Simulation summary

Compound  Functional  Remark  Result
orthorhombic Te₂SO₇(010)/TiO₂(100) [P4₂/mnm] heterojunction  r2SCAN+rVV10 with HSE06 band edges  -  valence-band offset (Te₂SO₇ minus TiO₂) -1.83 eV; conduction-band offset (Te₂SO₇ minus TiO₂) -0.38 eV
monoclinic Ga₂O₃(100)/cubic MgO(100) heterojunction  r2SCAN+rVV10  this method missed its lab check  valence-band offset (Ga₂O₃ minus MgO) -0.53 eV; conduction-band offset (Ga₂O₃ minus MgO) -3.34 eV
cubic Lu₂Ti₂O₇(110)/cubic ZnAl₂S₄(110) heterojunction  r2SCAN+rVV10 with HSE06 band edges  -  valence-band offset (Lu₂Ti₂O₇ minus ZnAl₂S₄) -1.65 eV; conduction-band offset (Lu₂Ti₂O₇ minus ZnAl₂S₄) -0.79 eV
orthorhombic CaCl₂(010)/cubic PbS(100) heterojunction  r2SCAN+rVV10 with HSE06 band edges  -  valence-band offset (CaCl₂ minus PbS) -2.90 eV; conduction-band offset (CaCl₂ minus PbS) 3.70 eV
tetragonal MgGeAs₂(001)/cubic InAs(100) heterojunction  hybrid DFT (HSE06)  not checked against measurements  valence-band offset (MgGeAs₂ minus InAs) -0.20 eV; conduction-band offset (MgGeAs₂ minus InAs) 1.04 eV
hexagonal MoS₂(0001)/orthorhombic K₂SO₄(100) heterojunction  r2SCAN+rVV10 with HSE06 band edges  -  valence-band offset (MoS₂ minus K₂SO₄) 0.534 eV; conduction-band offset (MoS₂ minus K₂SO₄) -5.60 eV
R-3m Ba3V2O8(01-12) on I4/mmm BaO2(001)  r2SCAN+rVV10 with HSE06 band edges  -  valence-band offset (Ba₃V₂O₈ minus BaO₂) -1.60 eV; conduction-band offset (Ba₃V₂O₈ minus BaO₂) -0.113 eV
tetragonal InGaSb₂(100) [zincblende (110)]/orthorhombic PbBr₂(100) heterojunction  r2SCAN+rVV10 with HSE06 band edges  -  valence-band offset (InGaSb₂ minus PbBr₂) 2.83 eV
trigonal Pr₂O₃(0001)/hexagonal ZnS(0001)A [4H polytype] heterojunction  r2SCAN+rVV10 with HSE06 band edges  4f levels left out  valence-band offset (Pr₂O₃ minus ZnS) -1.52 eV; conduction-band offset (Pr₂O₃ minus ZnS) 0.23 eV
cubic TiCoSb(110)/cubic KCl(100) heterojunction  r2SCAN+rVV10 with HSE06 band edges  -  valence-band offset (TiCoSb minus KCl) 4.88 eV; conduction-band offset (TiCoSb minus KCl) -0.31 eV
cubic PbTe(110)/cubic KMgH₃(110) heterojunction  r2SCAN+rVV10 with HSE06 band edges  -  valence-band offset (PbTe minus KMgH₃) 1.82 eV; conduction-band offset (PbTe minus KMgH₃) -1.42 eV
cubic MgSe₂(100)/tetragonal BiOBr(001) heterojunction  r2SCAN+rVV10 with HSE06 band edges  -  valence-band offset (MgSe₂ minus BiOBr) 2.00 eV